Within LAK, W6TiTa (P4/mmm) is found to have a ΔHf of -0.04 eV/atom.
Within r²SCAN, Pt8Ba2P (Amm2) is found to have a stiffness matrix element C44 of 48.1 GPa, a stiffness matrix element C55 of 62.5 GPa and a stiffness matrix element C66 of 69.0 GPa.
Within r²SCAN, ZrPt2Si (Cmcm) is found to have an electric field gradient Vzz at Zr of -1.75 ×10²¹ V/m², an EFG asymmetry parameter η at the Zr site of 0.92, a magnitude of the Zr quadrupole coupling constant of 7.46 MHz, a highest zero-field quadrupole resonance frequency of the Zr nuclei of 2.00 MHz and an electric field gradient Vzz at Si of -0.43 ×10²¹ V/m².
Within r2SCAN shifted to the HSE06 gap, Pt2PdCaO6 (Cmmm) is found to have a refractive index n along [100] at λ = 589 nm of 2.92, a RI at 589 nm (along b) of 2.96 and a refractive index at 589 nm for light polarized along c of 3.19.
SnLa3O (C2/m) was studied in r2SCAN+rVV10, where its stiffness matrix element C11 equals 76.9 GPa, its stiffness matrix element C12 equals 56.6 GPa, its stiffness matrix element C13 equals 49.5 GPa, its stiffness matrix element C22 equals 85.6 GPa, its stiffness matrix element C23 equals 34.7 GPa and its stiffness matrix element C33 equals 80.6 GPa.
Within DFT-LDA, Au2AsPO8 (C2) (remark: doubtful: it includes the strain energy of another functional's geometry) is found to have a mixing energy relative to AuPO4 and AuAsO4 in the C2/c structure of 3.873 meV atom⁻¹.
Within r2SCAN+rVV10, tetragonal MnGa(001) on top of tetragonal PbClF(001) (remark: this method failed a lab check: work of separation) is found to have a work of separation W_sep of 0.63 J m-2.
Within r2SCAN+rVV10 with HSE06 band edges, a vertical CdI2/SnSe2 heterostructure of monolayers is found to have a CBM of the top layer relative to the bottom layer of 1.48 eV.
Within r2SCAN with HSE06 band edges, the Al_Si defect in chalcopyrite cadmium silicon arsenide (under the most favorable growth conditions for the defect) is found to have a formation energy (EF = Eg/2) of 0.06 eV.
Within r2SCAN+rVV10, ZnCdTe2 (Cm) is found to have a band-gap shift per unit pressure of 80.7 meV/GPa, a computed hydrostatic deformation potential of the gap (dE_g/dlnV) of -3.80 eV, a computed direct-gap volume deformation potential aV of -3.80 eV and a bulk modulus −V(∂P/∂V) of 47.1 GPa.
Y2La2CsTe5(0001) surface (R-3m) (alternative slab cut) was studied in r2SCAN+rVV10, where its specific surface energy equals 0.59 J m-2.
Within HSE, V4MgS8(001) surface (F-43m) (t_film = 14.6 Å) (remark: doubtful: the cells may be in different spin or electronic states, so their differences needn't come from the stated change) is found to have a largest on-site spin moment of 1.725 μ_B.
CePbNa2Se4 (P2/m) was studied in r2SCAN+rVV10, where its effective mass of electrons along the crystallographic b axis equals 6.4 m₀.
Mn3Ti2Ge (P63/mmc) was studied in r²SCAN, where its μ_0M_s equals 0.14 T and its Fermi-level spin polarization equals 29 %.
Within r2SCAN+rVV10 shifted to the HSE06 gap, RbAgPb2Br6 (R3) is found to have a long-wavelength refractive index of 2.09, an optical dielectric constant of 4.36, a n at 589 nm of 2.20, a Δn (long-wavelength limit) of 0.009, an optical anisotropy Δn (589 nm) of 0.009 and an Abbe value of 12.
FeVTi (Cmcm) was studied in r²SCAN, where its plasma energy ħω_p equals 4.01 eV, its rms band velocity at the Fermi level equals 3.79 ×10⁵ m/s, its ρλ equals 12.1 ×10⁻¹⁶ Ω m², its ħω_p,min equals 2.94 eV, its largest intraband plasma frequency equals 4.46 eV and its figure of merit ρλ along the optimal transport axis equals 9.95 ×10⁻¹⁶ Ω m².